compound & space group & theory & result \\
\hline
triclinic Sn$_{5}$GeSi$_{6}$N$_{16}$ & P1 & HSE06 & unit cell volume 362.0 Å³; number of formula units Z 1 \\
hexagonal Al$_{3}$PdBa$_{2}$ & P6$_{3}$/mmc & r²SCAN & unit cell volume (12 atoms) 306.2 Å³ \\
PX-phase TiPbO$_{3}$ & - & LDA & unit cell volume 556.5 Å³; number of atoms in the cell 40 \\
orthorhombic Ti$_{2}$Hf$_{2}$CN$_{3}$ & Cmmm & MACE-MPA-0 (machine-learned potential) & unit cell volume (16 atoms) 174.2 Å³; volume per atom 10.89 Å³ \\
orthorhombic YSeO & Cmce & r²SCAN & unit cell volume (24 atoms) 432.5 Å³ \\
tetragonal PdNi$_{2}$Cr & P4/mmm & vdW-DF-cx & unit cell volume (Z = 1) 47.78 Å³ \\
LiV2O6H & C2/c & r²SCAN & unit cell volume 484.8 Å³; number of atoms in the cell 40 \\
orthorhombic RuZr$_{5}$ & Cmmm & r²SCAN & unit cell volume 255.6 Å³; number of atoms in the cell 12 \\
cubic SnGd$_{3}$C & Pm$\bar{3}$m & GGA-PBE & unit cell volume (5 atoms) 121.1 Å³ \\
tetragonal InCa$_{2}$ & I4/mmm & optB88-vdW & unit cell volume (Z = 2) 197.9 Å³; volume per atom 32.99 Å³ \\
tetragonal Ag$_{4}$Cu$_{3}$ & I4/mmm & r²SCAN & unit cell volume 207.3 Å³; number of atoms in the cell 14 \\
monoclinic SnBaS$_{2}$ & Pm & r²SCAN & unit cell volume 113.8 Å³; number of atoms in the cell 4; volume per atom 28.45 Å³ \\
monoclinic ScN$_{3}$O$_{9}$ & P2$_{1}$/c & r²SCAN+rVV10 & unit cell volume 577.7 Å³; number of formula units Z 4 \\
tetragonal Cu$_{3}$YBa$_{2}$O$_{8}$ & P4/mmm & PET-OMat-S (machine-learned potential) & unit cell volume 179.0 Å³; number of atoms in the cell 14 \\
modified-fluorite RuO$_{2}$ & - & r²SCAN & unit cell volume 113.9 Å³; number of atoms in the cell 12 \\
cubic Y$_{3}$TlO$_{6}$ & Ia$\bar{3}$ & HSE06 & unit cell volume (80 atoms) 1188 Å³ \\